Calculated properties

C15H14Cl2 in P-1 | r2SCAN+rVV10 | average atomic basin volume of carbon from Bader analysis: 10.3 Å^3 | average atomic basin volume of hydrogen from Bader analysis: 6.7 Å^3 | average atomic basin volume of chlorine from Bader analysis: 30.5 Å^3